{"formula": "GaP(110) [F-43m] with a PbTi₃O₇(100) [P2₁/m] overlayer", "xc": "r2SCAN+rVV10", "interface separation energy [J m-2]": 1.00, "shortest interfacial contact distance [angstrom]": 1.85, "dipole-induced potential shift at the interface [eV]": -1.16}
{"formula": "KMgF₃(100) [Pm-3m] with a CdS(10-10) [P6₃mc] overlayer", "xc": "r2SCAN+rVV10", "interface separation energy [J m-2]": 0.39, "shortest interfacial contact distance [angstrom]": 2.32, "dipole-induced potential shift at the interface [eV]": 0.68}
{"formula": "Cu(111) coating on YAlO₃(100)", "xc": "r2SCAN+rVV10", "remark": "this method failed a lab check: a work of adhesion's change between two substrates", "work of interfacial separation per unit area [J m-2]": 1.18, "effective work of adhesion min(W_sep, 2γ_metal) [J m-2]": 1.18, "angle of contact [°]": 111}
{"formula": "HfPdSn(110) [F-43m] with a GeSe(001) [Pnma] overlayer", "xc": "r2SCAN+rVV10", "interface separation energy [J m-2]": 1.66, "shortest interfacial contact distance [angstrom]": 2.48, "dipole-induced potential shift at the interface [eV]": 0.0291}